First-principles data

At the rSCAN level, KCdF2Br in P4/mmm shows a unit cell volume (5 atoms) of 109.1 Å³ and a volume per atom of 21.82 Å³.
At the GFN1-xTB (tight binding) level, SnSi₈C in R3m shows a cell volume V (hexagonal axes) of 616.5 Å³, a number of atoms in the cell of 30 and a volume per atom of 20.55 Å³.